Simulation summary

Within PBEsol, B2 ruthenium aluminide (+1.5% biaxial (110) strain at constant perpendicular cell length) is found to have a frequency of the lowest Γ-point optical mode (negative values denote imaginary frequencies) of 292.6 1/cm.
Within r2SCAN, Rb3Sc2AlSb3H3 in No. 146 is found to have a frequency of the lowest Γ-point optical mode (negative values denote imaginary frequencies) of 40.29 1/cm, a direction-averaged optical dielectric constant of 5.775 and a long-wavelength refractive index n_∞ averaged over polarisation directions of 2.403.